## wurtzite GaN, defect pair of Ge incorporated on the Ga sublattice and Fe incorporated on the Ga sublattice
hybrid DFT (HSE06) results
association energy (positive if bound) for EF at the VBM: 0.01 eV
association energy (positive if bound) for EF at midgap: 0.01 eV
association energy (positive if bound) for EF at the CBM: 0.55 eV
association energy (positive if bound) for neutral defects: 0.99 eV

## NaZrPO5 (C2/c, #15), +2.4% equibiaxial strain in (001)
HSE06+BSE results
electron–hole binding energy of the lowest direct excitonic state: 1.442 eV
E_opt (first bright exciton): 4.865 eV
strong optical absorption onset E_onset at 10 μm⁻¹: 4.733 eV
reflectance (589 nm): 9.661 %
refractive index at 589 nm: 1.902

## bismuth tantalum oxide Bi4Ta2O11 (P-1, #2), H interstitial
r2SCAN with HSE06 band edges results
transition level (+1/-1) above Ev: 3.17 eV
transition level (+1/-1) below Ec: 0.88 eV

## strontium yttrium platinum phosphide SrYPt2P2 (P-3m1, #164)
DFT (r2SCAN) results
EFG Vzz (P): -4.29 ×10²¹ V/m²
EFG asymmetry (P): 0.00

## Ti4InCN2 (P-6m2)
MACE-MPA-0 (machine-learned potential) results
elastic constant C44: 79.66 GPa
VRH Poisson's ratio: 0.282
longitudinal sound speed in the polycrystalline material: 7.667 km s⁻¹
polycrystalline transverse sound velocity: 4.222 km s⁻¹
elastic-constant Debye temperature TD: 606.3 K

## Sr2In3Sn3 intermetallic (Pmmm, #47)
DFT (r2SCAN) results
shortest In–In distance: 3.36 angstrom
shortest Sr–Sn bond length: 3.37 angstrom
shortest In–Sn bond length: 3.40 angstrom

## CaYNi2In4 intermetallic (Amm2, #38)
DFT (r2SCAN) results
reflectance at 450 nm: 49 %
reflectance at 550 nm: 53 %
reflectance at 633 nm: 53 %
reflectance at 650 nm: 53 %

## BiSnBS4 (P21), Zr on Bi's site
hybrid DFT (HSE06) results
donor level (+1/0) above Ev: 1.45 eV
donor level (+1/0) below Ec: 0.61 eV
acceptor level (0/-1) above Ev: 1.66 eV
acceptor level (0/-1) below Ec: 0.39 eV
double acceptor level (-1/-2) above Ev: 1.93 eV
double acceptor level (-1/-2) below Ec: 0.12 eV

## P-3m1 BaMg2Sb2(0001) on Fddd Sc2S3(001)
r2SCAN+rVV10 with HSE06 band edges results
valence band discontinuity ΔEv (positive if higher in BaMg2Sb2): 1.67 eV
conduction band discontinuity ΔEc (positive if higher in BaMg2Sb2): 0.906 eV

## TiCoPd2 intermetallic (P4/mmm, #123)
DFT (r2SCAN) results
position of the reflectivity dip: 400 nm
reflectance at the dip: 58 %

## ZnMnSnO4 (P4122)
DFT (r2SCAN) results
E_f: -1.8 eV atom⁻¹

## strontium oxide SrO2 (Pnma, #62), conduction electrons
HSE06 + spin-orbit coupling results
Seebeck coefficient at 900 K and a carrier concentration of 1e+18 cm⁻³: -706 μV/K
Seebeck coefficient at 900 K and a carrier concentration of 1e+19 cm⁻³: -507 μV/K
Seebeck coefficient at 900 K and a carrier concentration of 1e+20 cm⁻³: -312 μV/K
Seebeck coefficient at 900 K and a carrier concentration of 1e+21 cm⁻³: -131 μV/K